- PdHf (space group P2₁/m): GGA-PBEsol unit-cell volume 72.39 Å³, number of formula units Z 2, volume per atom 18.10 Å³